{"formula": "BaGa(BO3)F2", "sg": "P63/m, No. 176", "case": "electrons as charge carriers", "xc": "HSE06 with spin–orbit coupling", "Seebeck coefficient at 600 K and a carrier concentration of 1e+18 cm⁻³ [μV/K]": -488, "Seebeck coefficient at 600 K and a carrier concentration of 1e+19 cm⁻³ [μV/K]": -292, "Seebeck coefficient at 600 K and a carrier concentration of 1e+20 cm⁻³ [μV/K]": -121}